Simulation summary

When substitutional Ti on the Hf site in melt-quenched amorphous HfSiO (atomic ratio Hf:Si:O = 16.7:16.7:66.7) (mean across sites) is calculated with HSE (remark: this method failed its lab check; a learned potential made the glass), the defect U_eff, charge state -1 is 1.78 eV.
We ran HSE on substitutional S on the Al site in melt-quenched amorphous AlO (atomic ratio Al:O = 40:60) (mean across sites) (remark: this method failed its lab check; a learned potential made the glass) and found that its defect U_eff, charge state +2 is -2.05 eV and its defect U_eff, charge state +1 is 3.05 eV.
We ran HSE on interstitial Br in amorphous HfO2 (mean over sites) (remark: this method failed its lab check; a learned potential made the glass) and found that its defect U_eff, charge state 0 is -1.00 eV.
When interstitial H in melt-quenched amorphous SiO (atomic ratio Si:O = 33.3:66.7) (mean across sites) is calculated with HSE (remark: this method failed its lab check; a learned potential made the glass; HSE06 spreads holes too much in silica), the defect U_eff, charge state 0 is -1.14 eV.